## InAlO<sub>3</sub> (#194)
PBE+D3(BJ) results
cell volume (10 atoms): 111.5 Å³

## face-centered cubic nickel
PET-OMat-S (machine-learned potential) results
volume of the unit cell (4 atoms): 43.06 Å³
volume per atom: 10.76 Å³